{"compound": "BiLa2", "space_group": "I4/mmm, tetragonal", "method": "PET-MAD-S 1.6 (machine-learned potential)", "unit-cell volume (Z = 4) [Å³]": 408.3}
{"compound": "Cd4SSe2Te", "space_group": "P-4m2, tetragonal", "method": "DFT (PBEsol)", "unit cell volume [Å³]": 229.7, "number of formula units Z": 1}
{"compound": "CoCr2NiRh2", "space_group": "Pm, monoclinic", "method": "r2SCAN meta-GGA", "conventional cell volume [Å³]": 70.39, "number of atoms in the cell": 6, "volume per atom [Å³]": 11.73}
{"compound": "PbSn4Te5", "space_group": "C2/m, monoclinic", "method": "r2SCAN meta-GGA", "unit cell volume (20 atoms) [Å³]": 656.8}
{"compound": "CoCu", "space_group": "P-6m2, hexagonal", "method": "DFT (PBEsol)", "cell volume V [Å³]": 21.73, "number of atoms in the cell": 2, "volume per atom [Å³]": 10.86}
{"compound": "Ge2Mn2Sr", "space_group": "I4/mmm, tetragonal", "method": "r2SCAN meta-GGA", "unit-cell volume [Å³]": 202.5, "number of atoms in the cell": 10}
{"compound": "Pr4Ni7Si6", "space_group": "Im-3m", "method": "DFT (PBE)", "cell volume (Z = 2) [Å³]": 577.7, "volume per atom [Å³]": 16.99}
{"compound": "NiAs-type PdTe", "method": "r2SCAN meta-GGA", "unit cell volume [Å³]": 87.03, "number of atoms in the cell": 4, "volume per atom [Å³]": 21.76}
{"compound": "A15 GeNb3", "method": "r2SCAN meta-GGA", "conventional cell volume (8 atoms) [Å³]": 136.3}
{"compound": "HfZrMoTiO8", "space_group": "P222", "method": "r2SCAN meta-GGA", "volume of the unit cell [Å³]": 127.2, "number of atoms in the cell": 12, "volume per atom [Å³]": 10.60}
{"compound": "O8SnTe3", "space_group": "Ia-3, cubic", "method": "r2SCAN meta-GGA", "unit cell volume [Å³]": 1427, "number of atoms in the cell": 96, "volume per atom [Å³]": 14.86}
{"compound": "Bi2Ni9Zn", "space_group": "P4/mmm, tetragonal", "method": "HSE06 hybrid DFT", "remark": "doubtful", "unit cell volume (Z = 1) [Å³]": 155.5, "volume per atom [Å³]": 12.96}
{"compound": "Ta2NbMo6", "space_group": "C2/m", "method": "HSE06 hybrid DFT", "cell volume V [Å³]": 290.6, "number of atoms in the cell": 18}
{"compound": "Nb2PtSe6", "space_group": "C2/m, monoclinic", "method": "r²SCAN+D3(BJ)", "volume of the unit cell (18 atoms) [Å³]": 395.6}
{"compound": "C3GeSi3Sn", "space_group": "C2, monoclinic", "method": "SCAN", "conventional cell volume [Å³]": 442.8, "number of formula units Z": 4}
{"compound": "I7Ta3Te", "space_group": "P63mc, hexagonal", "method": "HSE06+D3", "volume of the unit cell [Å³]": 655.4, "number of formula units Z": 2}
{"compound": "AlGa2NSb2", "space_group": "I-4m2, tetragonal", "method": "PET-MAD-S 1.6 (machine-learned potential)", "volume of the unit cell (12 atoms) [Å³]": 265.2, "volume per atom [Å³]": 22.10}
{"compound": "CHf4N3", "space_group": "Pm-3m, cubic", "method": "DFT (PBEsol)", "volume of the conventional unit cell [Å³]": 92.28, "number of atoms in the cell": 8, "volume per atom [Å³]": 11.53}
{"compound": "W", "space_group": "Im-3m, cubic", "method": "GFN1-xTB (tight binding)", "unit cell volume (2 atoms) [Å³]": 34.16}
{"compound": "KLiSi2", "space_group": "I-42d", "method": "r2SCAN meta-GGA", "cell volume [Å³]": 999.4, "number of formula units Z": 8}
{"compound": "PbSn2CdTe4", "space_group": "Pmm2", "method": "r2SCAN meta-GGA", "unit cell volume [Å³]": 255.5, "number of atoms in the cell": 8}
{"compound": "Hf2S2SeTe", "space_group": "P3m1, trigonal", "method": "PBE+D3(BJ)", "volume of the unit cell [Å³]": 143.0, "number of formula units Z": 1}
{"compound": "Ba4Mg2P3Cl3", "space_group": "C2/m", "method": "SevenNet-l3i5 (machine-learned potential)", "unit cell volume [Å³]": 761.1, "number of atoms in the cell": 24}
{"compound": "La2Ir2AlGa2", "space_group": "Cm", "method": "r2SCAN meta-GGA", "cell volume (14 atoms) [Å³]": 290.8}